First-principles data

At the r²SCAN level, Ga₂LaRu₂ [I4/mmm] shows a real permittivity ε′ at 633 nm of -2.5 and an imaginary relative permittivity (2nk) at 633 nm of 31.
At the r²SCAN+rVV10 level, Pnma GdScO3(100) on Pnma YScO3(001), fit 4 shows an interfacial work of separation of 2.89 J m⁻², a shortest distance across the interface of 2.05 Å and an interface dipole (ID) of -0.0744 eV.
At the r²SCAN level, Sr3CaHf4O12 [Pm] (remark: signs depend on the cell's orientation) shows a nonlinear optical coefficient d11 of 0.50 pm/V, a nonlinear optical coefficient d12 of -0.23 pm/V, a nonlinear optical coefficient d13 of -0.18 pm/V, a nonlinear optical coefficient d32 of 0.16 pm/V, a nonlinear optical coefficient d33 of -0.02 pm/V and a nonlinear optical coefficient d31 of 0.02 pm/V.
According to r²SCAN with HSE06 band edges, a substitutional nitrogen impurity at the oxygen site in Li₂NbO₆Ta [R3] (site 9b at 0.05 0.7 0.28, in the growth that favours it most) has a formation energy E_f of the defect with charge +3 for a Fermi level at the top of the valence band of -3.47 eV, a formation energy E_f of the defect with charge +2 for a Fermi level at the top of the valence band of -1.58 eV, a formation energy E_f of the defect with charge 0 for a Fermi level at the top of the valence band of 2.80 eV and a formation energy E_f of the defect with charge -1 for a Fermi level at the top of the valence band of 4.80 eV.
According to r²SCAN, a substitutional nitrogen impurity at the oxygen site complexed with a vacant aluminum site in θ-Al₂O₃ (remark: N_O–v_Al(-3) may not be converged; N_O–v_Al(-4) may not be converged; N_O–v_Al can rearrange into a lower defect) has a trap level Et − Ev (3-/4-) of 3.19 eV.
At the OFR2 level, CoLa₂O₁₂Sr₂Te₂ [R-3] shows a magnetic moment of 0.2 Bohr magnetons per atom.
At the r²SCAN level, PtScSi [Pnma] shows a principal component of the electric field gradient at the scandium site of 0.17 ×10²¹ V/m², a quadrupole asymmetry parameter for scandium of 0.97, a magnitude of CQ(Sc) of 0.917 MHz, a highest zero-field quadrupole resonance frequency of the Sc nuclei of 0.177 MHz, a principal component of the electric field gradient at the silicon site of 2.59 ×10²¹ V/m² and a quadrupole asymmetry parameter for silicon of 0.24.
At the GGA-PBEsol level, a neutral vacant hafnium site in HfIr₂Zn [Fm-3m] (32-atom cell, from the pure elements) shows a formation enthalpy of 5.2 eV.